{"compound": "Mo6PtGa", "space_group": "Pm-3", "method": "PBEsol", "conventional cell volume (Z = 1) [Å³]": 120.3}
{"compound": "K2WO3S", "space_group": "C2/m", "method": "r2SCAN", "conventional cell volume [Å³]": 575.7, "number of formula units Z": 4}
{"compound": "Cu2Al2TeSe3", "space_group": "C2, #5", "method": "r2SCAN", "conventional cell volume [Å³]": 367.7, "number of atoms in the cell": 16}
{"compound": "ScNaSnS4", "space_group": "Imma, #74", "method": "r2SCAN", "conventional cell volume (28 atoms) [Å³]": 656.5}
{"compound": "LiBeP", "space_group": "P63mc, #186", "method": "r2SCAN+rVV10", "conventional cell volume [Å³]": 149.4, "number of atoms in the cell": 12}
{"compound": "TiBeB", "space_group": "Pnma", "method": "PBE", "conventional cell volume [Å³]": 116.3, "number of formula units Z": 4, "volume per atom [Å³]": 9.690}
{"compound": "TiTa", "space_group": "Pmm2, #25", "method": "PET-MAD-S 1.6 (machine-learned potential)", "conventional cell volume [Å³]": 105.3, "number of formula units Z": 3}
{"compound": "AgIrS2", "space_group": "P-3m1, #164", "method": "LDA", "remark": "doubtful: it relaxed to a cell whose proportions differ from the given one's by over 8%", "conventional cell volume [Å³]": 65.95, "number of atoms in the cell": 4, "volume per atom [Å³]": 16.49}
{"compound": "Fe3GaO6", "space_group": "Ia-3, #206", "method": "r2SCAN+U", "conventional cell volume [Å³]": 826.4, "number of formula units Z": 8, "volume per atom [Å³]": 10.33}
{"compound": "PbLaO2Cl", "space_group": "Cmcm, #63", "method": "r2SCAN+rVV10", "conventional cell volume (Z = 4) [Å³]": 393.6, "volume per atom [Å³]": 19.68}
{"compound": "Mn2Pd3Pt3", "space_group": "Pmmm, #47", "method": "r2SCAN", "conventional cell volume [Å³]": 119.0, "number of atoms in the cell": 8}
{"compound": "PdPtNiGa", "space_group": "P4/nmm", "method": "MACE-MPA-0 (machine-learned potential)", "conventional cell volume [Å³]": 111.2, "number of formula units Z": 2}